According to r2SCAN+rVV10 shifted to the HSE06 gap, CaI$_{4}$Yb [C2/m, monoclinic] has a zero-frequency electronic refractive index of 1.90, a high-frequency dielectric constant of 3.61, an index of refraction at 589 nm of 1.96, an optical anisotropy Δn in the long-wavelength limit of 0.056, a refractive-index anisotropy at 589 nm of 0.081 and an Abbe value of 18.

According to WC, InPd$_{7}$ [I4/mmm, tetragonal] (uniaxially strained by -4.5% along [001]) has a D(E) averaged from about 0.2 eV below to about 0.2 eV above E$_{F}$ of 1.275 states/eV per atom.

At the r2SCAN level, TbGa3 [P63/mmc] shows a bulk modulus K of 79 GPa.

According to r2SCAN, Al$_{2}$Lu$_{4}$O$_{9}$ [P2$_{1}$/c, monoclinic] has a convex hull distance ΔE$_{hull}$ of 41 meV per atom, a cohesive energy of 7.00 eV per atom and a mass per unit volume of 7.70 g/cc.

According to r2SCAN, Ho$_{2}$O$_{2}$S [P$\bar{3}$m1, trigonal] has a phonon cutoff frequency of 565 cm⁻¹, a highest LO phonon frequency at Γ of 564 cm⁻¹, an average phonon frequency of 277 cm⁻¹, a Debye characteristic temperature from the first moment of the phonon spectrum of 532 K, a largest gap in the phonon spectrum of 0 cm⁻¹ and a zero-point vibrational energy of 51.6 meV per atom.

At the r2SCAN+rVV10 level, Sb3AsS6 [Pmc21] (remark: without LO-TO splitting) shows a top zone-centre optical mode of 368 cm⁻¹.

According to LDA, F$_{2}$O$_{2}$Pd [P$\bar{1}$, triclinic] (+0.8% equibiaxial strain in (100)) has a computed smallest direct gap of 0.959 eV.

According to r2SCAN, MgPdAu4 [C2/m] has a DOS(E$_{F}$) (with SOC) of 0.29 per eV per atom.